formula, symmetry, theory, cell volume V (12 atoms) [Å³], volume per atom [Å³]
Sc2GaN3, Pmmm, HSE06, 128.7, 10.73